Computed values

r2SCAN gives Lu4SeS4 [No. 87] a formation energy per atom of -2.2 eV per atom. r2SCAN gives GdIrP [No. 109] a density ρ of 11.09 g/cc, an E_coh of 6.14 eV per atom and a density of states at the Fermi level of 0.47 per eV per atom. r²SCAN+rVV10 gives Ba2Ca2As2O [No. 139] a density ρ of 4.65 g/cc, an E_compound − E_competing phases of -70 meV/atom and an E_coh of 4.55 eV per atom. r²SCAN, of the electrons alone gives CsRbNa2(O2)2 [P-3m1] a refractive index n of 1.656 and a n_max − n_min of 0.175.